According to r2SCAN+rVV10, KTh2Ga2Sn2N2 in R-3m, #166 has a unit-cell volume (hexagonal axes, Z = 9) of 2070 Å³.
According to DFT-LDA, fcc Ta has a unit cell volume of 70.96 Å³ and a number of atoms in the cell of 4.
According to OFR2, Hf2TaN in Cmmm, #65 has a unit-cell volume of 127.4 Å³ and a number of formula units Z of 2.
According to r²SCAN, MgAlGe in Pnma, #62 has a unit cell volume of 219.8 Å³, a number of atoms in the cell of 12 and a volume per atom of 18.32 Å³.
At the r²SCAN level, Cu3Au3Ge in R-3m, #166 shows a cell volume (hexagonal axes, Z = 3) of 318.2 Å³ and a volume per atom of 15.15 Å³.
At the GGA-PBEsol level, Ca2Y4PtAu5 in I4/mmm shows a volume of the conventional unit cell (Z = 2) of 534.6 Å³.
According to r²SCAN, Cr4AlSiB4 in P2/m, #10 has a unit-cell volume (Z = 1) of 90.30 Å³ and a volume per atom of 9.030 Å³.
At the r²SCAN level, double perovskite NaBa2O6I shows a unit cell volume (Z = 4) of 581.0 Å³ and a volume per atom of 14.53 Å³.
According to PBE+D3(BJ), InBN2 in R3, #146 has a unit cell volume (hexagonal axes) of 447.0 Å³, a number of atoms in the cell of 36 and a volume per atom of 12.42 Å³.
At the PET-OMAD-S (machine-learned potential) level, MgInAlSe2S2 in C2, #5 shows a unit-cell volume of 350.1 Å³ and a number of atoms in the cell of 14.
According to PBE+D3(BJ), ordered Zr0.5Ti0.5Cl4 in P2, #3 has a volume of the conventional unit cell (10 atoms) of 261.8 Å³.
At the GGA-PBE level, LaGaO3 in Imma shows a volume of the unit cell of 242.8 Å³ and a number of formula units Z of 4.
According to HSE, KC2N2I in C2/m, #12 has a volume of the conventional unit cell (Z = 2) of 323.1 Å³.
According to CHGNet 0.3.0 (machine-learned potential), hexagonal WN in P-6m2, #187 has a volume of the conventional unit cell of 20.80 Å³, a number of atoms in the cell of 2 and a volume per atom of 10.40 Å³.
According to r2SCAN+D3(BJ), As2OS2 in P4/nmm, #129 has a conventional cell volume (Z = 2) of 166.1 Å³.
At the r²SCAN level, Ta2CB in P-3m1, #164 shows a cell volume V of 98.89 Å³, a number of formula units Z of 2 and a volume per atom of 12.36 Å³.